Q: What does MACE-MPA-0 (machine-learned potential) give for ZnCa4Se5 [R-3m]?
A: The unit cell volume (hexagonal axes, Z = 3) is 754.0 Å³.

Task: estimate the r2SCAN result for Co3UB2 [P6/mmm].
Answer: conventional cell volume (Z = 1) 63.90 Å³

Task: estimate the PET-OMat-S (machine-learned potential) result for Mn6In2CN [P4/mmm].
Answer: cell volume V 121.7 Å³ and number of formula units Z 1

Task: estimate the r2SCAN+D3(BJ) result for β-Y2Si2O7 [C2/m].
Answer: volume of the unit cell 284.6 Å³ and number of atoms in the cell 22

Q: What does PBEsol give for Li2SeO4 [Cmcm]?
A: The cell volume V is 304.0 Å³ and the number of atoms in the cell is 28.

Q: What does r2SCAN give for cubic SnCaO3?
A: The unit cell volume is 64.80 Å³ and the number of formula units Z is 1.

Q: What does PBEsol give for Pd2MgCa [Fm-3m]?
A: The unit-cell volume (16 atoms) is 291.0 Å³.

Q: What does r2SCAN give for InAu2La8 [C2/m]?
A: The cell volume V (Z = 2) is 731.5 Å³ and the volume per atom is 33.25 Å³.

Q: What does PBEsol give for CaSi2 [P4332]?
A: The unit-cell volume is 252.4 Å³ and the number of formula units Z is 4.

Task: estimate the GFN1-xTB (tight binding) result for B4P3N [P63mc].
Answer: volume of the conventional unit cell (Z = 2) 164.8 Å³ and volume per atom 10.30 Å³

Q: What does PBEsol give for Pt2RbB2 [C2/m]?
A: The unit-cell volume (Z = 2) is 208.4 Å³ and the volume per atom is 20.84 Å³.

Q: What does MACE-MPA-0 (machine-learned potential) give for Sn2PdCu2Ag3 [R3m]?
A: The volume of the unit cell (hexagonal axes) is 415.7 Å³ and the number of formula units Z is 3.

Task: estimate the r2SCAN result for AgRu2Y6 [Immm].
Answer: cell volume (Z = 4) 923.0 Å³ and volume per atom 25.64 Å³

Task: estimate the r2SCAN+rVV10 result for TiScSrBaO6 [F-43m].
Answer: unit cell volume (40 atoms) 525.0 Å³

Q: What does HSE06 give for Bi4Ca4O8IBrCl2 [Cm]?
A: The cell volume (40 atoms) is 807.7 Å³.

Task: estimate the r2SCANh result for Cu3LaSe3 [R-3].
Answer: cell volume (hexagonal axes, Z = 6) 892.9 Å³

Q: What does MACE-MPA-0 (machine-learned potential) give for RuZrHfSi2 [C2/m]?
A: The cell volume V is 335.2 Å³, the number of atoms in the cell is 20 and the volume per atom is 16.76 Å³.

Task: estimate the PET-MAD-S 1.6+D3(BJ) (machine-learned potential) result for BiInK2I6 [R-3].
Answer: unit-cell volume (hexagonal axes, Z = 3) 1362 Å³

Task: estimate the r2SCAN result for orthorhombic CuTe.
Answer: volume of the conventional unit cell 96.16 Å³ and number of formula units Z 2

Task: estimate the rev-vdW-DF2 result for LaYS3 [Cmcm].
Answer: unit cell volume 483.4 Å³ and number of atoms in the cell 20

Task: estimate the r2SCAN result for LuLi3P2 [P-3m1].
Answer: unit cell volume 185.5 Å³ and number of atoms in the cell 12

Task: estimate the r2SCAN result for Ba3Sr [Cmmm].
Answer: conventional cell volume (8 atoms) 501.8 Å³

Q: What does PBEsol give for CoTaP [Pnma]?
A: The unit-cell volume (Z = 4) is 148.2 Å³.

Q: What does r2SCAN give for Mg2NCl [I-42d]?
A: The unit cell volume is 282.4 Å³ and the number of atoms in the cell is 16.